DFT-r2SCAN predicts that C15 PuRu2 (remark: doubtful) has a conventional cell volume of 426.2 Å³ and a number of atoms in the cell of 24.
DFT-r2SCAN predicts that Co3Ir [#187] has a cell volume (4 atoms) of 47.73 Å³.
DFT-r2SCAN predicts that VWSi2 [#10] has a cell volume (56 atoms) of 766.1 Å³.
PET-OMat-S (machine-learned potential) predicts that Cu2HgSiSSe3 [#8] has a cell volume of 356.3 Å³ and a number of formula units Z of 2.
DFT-r2SCAN predicts that Ba2Pb4HfO8 [#139] has a unit cell volume (30 atoms) of 567.8 Å³.
DFT-PBEsol predicts that bismuth iron oxide [#160] has a unit-cell volume (hexagonal axes) of 176.5 Å³, a number of atoms in the cell of 15 and a volume per atom of 11.76 Å³.
BEEF-vdW predicts that alpha-anhydrous sodium tetraborate has a unit cell volume (Z = 4) of 610.0 Å³ and a volume per atom of 11.73 Å³.
DFT-r2SCAN gives Sc2ZnAl3 [R-3m] a conventional cell volume (hexagonal axes, 18 atoms) of 316.3 Å³.
DFT-r2SCAN gives MnAl30SiO48 [#1] a unit cell volume of 669.6 Å³, a number of formula units Z of 1 and a volume per atom of 8.370 Å³.
optB86b-vdW gives HfTaSi4 [#22] a cell volume V (Z = 4) of 366.6 Å³ and a volume per atom of 15.27 Å³.
DFT-PBE gives HfMoC2 [#166] a volume of the conventional unit cell (hexagonal axes, 12 atoms) of 136.4 Å³.
MS-B86bl gives cubic Laves phase ZrFe2 a cell volume V of 346.8 Å³, a number of atoms in the cell of 24 and a volume per atom of 14.45 Å³.
OFR2 predicts that W2TaAl3 [#65] has a unit-cell volume of 185.5 Å³ and a number of formula units Z of 2.
HSE12s+SOC predicts that CaLaAu2 [#225] has a unit cell volume of 409.6 Å³ and a number of atoms in the cell of 16.
vdW-DF3-opt2 gives InGeS [#166] a volume of the unit cell (hexagonal axes, Z = 6) of 461.3 Å³ and a volume per atom of 25.63 Å³.
DFT-PBEsol predicts that CaBiS2Br [#12] has a conventional cell volume (Z = 4) of 529.7 Å³.
SevenNet-l3i5 (machine-learned potential) gives Cs2RbI3 [#139] a unit-cell volume (Z = 2) of 695.3 Å³ and a volume per atom of 57.94 Å³.
DFT-PBEsol predicts that thortveitite-type YPS has a unit-cell volume of 284.9 Å³ and a number of atoms in the cell of 22.
DFT-PBEsol gives monoclinic niobium(IV) telluride [#12] a conventional cell volume of 451.3 Å³ and a number of atoms in the cell of 18.
r²SCAN+rVV10 gives YBi2Cu2O4Se2 [#139] a unit cell volume of 365.2 Å³ and a number of formula units Z of 2.
DFT-HSE06 gives Mg2ZnCdTe4 [#82] a unit cell volume of 525.5 Å³ and a number of formula units Z of 2.
DFT-r2SCAN gives Na2Tl3RhF9 [#164] a cell volume V (15 atoms) of 238.7 Å³.
DFT-PBEsol predicts that Co3PdFe3 [#146] has a unit-cell volume (hexagonal axes, Z = 3) of 241.1 Å³.
DFT-r2SCAN gives Na2Zn2Al [#71] a cell volume (Z = 2) of 218.3 Å³ and a volume per atom of 21.83 Å³.